- cubic MgSc3O in Pm-3m, (1 0 0) surface plane: DFT (r2SCAN) (remark: on the Sc2O side of (100), with the saddle 0.32 eV below the gas) barrier to splitting gaseous NH3 in r2SCAN 0.00 eV